We ran r²SCAN on BaSr₂Zn₆ in #191 and found that its absorption cross section per unit volume of a small sphere in water from 400 to 700 nm is 42 μm²/μm³ and its absorption cross section per unit volume of a small sphere in water from 700 to 1350 nm is 5.6 μm²/μm³.